Simulation summary

* N [P-1]: rev-vdW-DF2 longest distance from N to its first shell of neighbours 1.111 Å